Cs₂O [Pnma] / SevenNet-l3i5+D3(BJ) (machine-learned potential) / unit-cell volume: 377.4 Å³ / number of formula units Z: 4